First-principles data

1. Pt8Zr [I4/mmm]: PET-OMat-S (machine-learned potential) unit cell volume (18 atoms) 288.3 Å³